First-principles data

HSE06 + spin-orbit coupling gives electrons in CsAlSiO4 in Pna21 a (S²σ/τ)_max at room temperature of 2.8 ×10¹⁰ W/(m K² s), a (S²σ/τ)_max at T = 600 K of 7.5 ×10¹⁰ W/(m K² s) and a (S²σ/τ)_max at T = 900 K of 14 ×10¹⁰ W/(m K² s). HSEsol predicts that Ga2BNAs2 in Cm has a near-Fermi-level density of states (DOS, window half-width ≈ 0.4 eV) of 0.057 states/eV per atom. r2SCAN+rVV10 shifted to the HSE06 gap gives Rb2SnBr2F4 in I4/mmm a threshold energy for direct absorption of 1 per micrometer of 5.23 eV, a calculated blueshift of the absorption onset from the bandgap of 0.30 eV, a threshold energy for direct absorption of 10 per micrometer of 5.76 eV, a direct absorption coefficient at 589 nm of 0.00 per μm and a theoretical maximum power conversion efficiency of a 0.5 μm thick solar cell from direct absorption of 0.0 %. DFT-HSE06 predicts that the point defect Pd(Fe) (12-fold site) in epsilon-Fe5Al8 (sublattice concentration 1/10) (remark: doubtful) has a substitution energy E_sub of -1.2 eV.